Simulation summary

1. Si25As32Te43 glass: r2SCAN+rVV10 (remark: a learned potential made the glass; this method failed its lab check; its conductivities tend to be low) AF thermal conductivity at 600 K 0.130 W m⁻¹ K⁻¹
2. monoclinic fergusonite NbLuO4, interstitial H, at the chemical potential limit most favorable to the defect: r2SCAN with HSE06 band edges formation energy at the VBM for charge state +1 -1.69 eV, formation energy at the VBM for charge state 0 2.45 eV, formation energy at the VBM for charge state -1 6.22 eV
3. Ga2In2BN5 (I-4m2, tetragonal): MACE-MPA-0 (machine-learned potential) average volume per atom 11.8 A^3/atom
4. L12 Rh3V: PBEsol density of states within about 0.4 eV of the Fermi energy 0.730 states/eV per atom
5. BaNaAs (P-62m, hexagonal): r2SCAN+rVV10 shifted to the HSE06 gap long-wavelength limit of the optical refractive index n∞ 2.80, high-frequency relative permittivity 7.84, real refractive index (589 nm) 3.44, static electronic birefringence 0.003, birefringence at a wavelength of 589 nm 0.295, lowest photon energy with direct absorption coefficient α_dir ≥ 1 μm⁻¹ 1.62 eV
6. Ti3CPN (P-3m1): r2SCAN absorption cross section per unit volume of a small sphere in water from 400 to 700 nm 18 μm²/μm³, absorption cross section per unit volume of a small sphere in water from 700 to 1350 nm 4.4 μm²/μm³
7. Zn3HfMg2 (P4/mmm, tetragonal): WC density of states within about 0.2 eV of the Fermi energy 0.391 states/eV per atom
8. BaZnAsF (P4/nmm), (100) surface, ending in BaZnAsF over BaZnAsF, from the bulk band edges: r2SCAN surface electron affinity 2.91 eV